Simulation summary

r²SCAN shifted to the HSE06 gap run on PrLi3P2 (P-3m1) finished: zero-frequency electronic refractive index = 3.28, high-frequency dielectric constant = 10.7, n at 589 nm = 3.84, long-wavelength birefringence = 0.024, optical anisotropy Δn (589 nm) = 0.219, direct optical absorption onset E_onset at 1 μm⁻¹ = 1.36 eV
r²SCAN+rVV10 run on GST124 (Pbam), (110) surface, outermost layer Sb, subsurface 2 Te finished: displacement of surface antimony atoms away from the middle of the slab = -0.03 Å
DD-RSH-CAM run on InF3 (R-3c), interstitial In (remark: further charges may be stable) finished: (+3/+2) level relative to the valence band maximum = 6.93 eV, (+3/+2) level's depth below the conduction band minimum = 3.47 eV, (+2/+1) level relative to the valence band maximum = 7.08 eV, (+2/+1) level's depth below the conduction band minimum = 3.33 eV
r²SCAN run on glassy In16Ga15.2Zn11O57.8 (remark: a learned potential made the glass) finished: ε(0) = 15.278
r²SCAN run on rock-salt titanium nitride (Fm-3m) finished: ε2^inter(3 eV) = 2.0, ε2^inter(5 eV) = 6.1
r²SCAN+D3(BJ) run on Nb2SSe3 (P-6m2), Ta_Nb center (site 1 of 3), 1-in-12 replacement finished: substitution energy E_sub = 0.0 eV
r²SCAN with HSE06 band edges run on Al2CS (I-42d), Mg_Al center, defect formation energy minimized over growth conditions (remark: further charges may be stable) finished: formation energy at the VBM for charge state 0 = 2.68 eV, formation energy at the VBM for charge state -1 = 3.78 eV
r²SCAN+rVV10 run on Ta2PtSe2S4 (C2/m) finished: stiffness coefficient c44 = 20.8 GPa, stiffness coefficient c55 = 13.3 GPa, stiffness coefficient c66 = 11.5 GPa, stiffness coefficient c15 = 6.3 GPa, stiffness coefficient c25 = -0.4 GPa, stiffness coefficient c35 = 8.2 GPa
r²SCAN+rVV10 run on CuRbCsAs (Ama2) finished: energy above the ground-state hull = 12 meV per atom, crystal binding energy relative to isolated atoms = 2.62 eV per atom, theoretical density = 4.61 g/cm^3
r²SCAN+rVV10 run on Ge2P2S6 (Pc) finished: max. phonon frequency = 618 cm⁻¹, maximum longitudinal phonon frequency at the Gamma point = 618 cm⁻¹, arithmetic mean of the phonon frequencies = 249 cm⁻¹, TD derived from the average phonon frequency = 477 K, maximum phonon gap = 94 cm⁻¹, zero-point vibrational energy = 46.3 meV per atom
GGA-PBEsol run on Ba2AgKSb2 (P-6m2) finished: V/N = 34 A^3/atom
r²SCAN + SOC run on layered perovskite Ti3Ag2La2O10, conduction electrons finished: (PF/τ)_max (300 K) = 5.2 ×10¹⁰ W/(m K² s), (PF/τ)_max (600 K) = 15 ×10¹⁰ W/(m K² s), (PF/τ)_max (900 K) = 26 ×10¹⁰ W/(m K² s)